Simulation summary

| Formula | Space group | Case | Functional | Result |
|---|---|---|---|---|
| Hf<sub>3</sub>Ta<sub>2</sub>Co<sub>2</sub> | #12 | - | SevenNet-0 (machine-learned potential) | modulus of rigidity (Hill average) 18.45 GPa; modulus of elasticity (Hill average) 53.05 GPa; Poisson's ratio (Hill) 0.438; polycrystalline longitudinal sound velocity 3.493 km s⁻¹; shear sound speed (polycrystalline) 1.161 km s⁻¹; Debye temperature derived from elastic moduli 151.2 K |
| Co<sub>3</sub>Zn<sub>2</sub>B<sub>2</sub> | #65 | - | MACE-MPA-0 (machine-learned potential) | modulus of rigidity (Hill average) 81.51 GPa; modulus of elasticity (Hill average) 213.1 GPa; Poisson's ratio (Hill) 0.307; polycrystalline longitudinal sound velocity 6.117 km s⁻¹; shear sound speed (polycrystalline) 3.228 km s⁻¹; Debye temperature derived from elastic moduli 499.0 K |
| Rb2CaMgSb2 | P-4m2 | - | PBEsol | modulus of rigidity (Hill average) 11.97 GPa; modulus of elasticity (Hill average) 30.22 GPa; second-order elastic constant C<sub>11</sub> 43.80 GPa; second-order elastic constant C<sub>12</sub> 9.36 GPa; second-order elastic constant C<sub>13</sub> 13.27 GPa |
| Y<sub>3</sub>Li<sub>4</sub>Ge<sub>4</sub> | #71 | on the lattice of Y3Cu4Ge4 | MACE-MPA-0 (machine-learned potential) | modulus of rigidity (Hill average) 53.73 GPa; modulus of elasticity (Hill average) 132.5 GPa; Poisson's ratio (Hill) 0.233; polycrystalline longitudinal sound velocity 5.595 km s⁻¹; shear sound speed (polycrystalline) 3.303 km s⁻¹; Debye temperature derived from elastic moduli 416.2 K |